CrNiSi2 in C2/m by PET-OMat, harmonic, at constant volume, on a structure that the potential relaxed and DFT didn't -> harmonic vibrational heat capacity at T = 298 K using a machine-learning force field (MLFF) 86.8 J/(mol K)
SrNb in P-3m1 by PET-OMat, harmonic, at constant volume, on a structure that the potential relaxed and DFT didn't -> harmonic vibrational heat capacity at T = 298 K using a machine-learning force field (MLFF) 48.6 J/(mol K)